Calculated properties

According to r²SCAN+rVV10, Pb2HgO2(SO4) in P-1 has an electron effective mass along a direction 18° from [01−1] of 0.61 mₑ, an electron effective mass along a direction 12° from [1−1−1] of 0.65 mₑ and an electron effective mass along a direction 17° from [110] of 1.2 mₑ.
According to PBEsol+DMFT, V2Fe3Pt3 in Pmmm has a theoretical Eg of 0.00 eV.